First-principles data

HgZn3Se2Te2 (space group R3m); PBEsol; volume of the conventional unit cell (hexagonal axes, 24 atoms) 639.3 Å³; volume per atom 26.64 Å³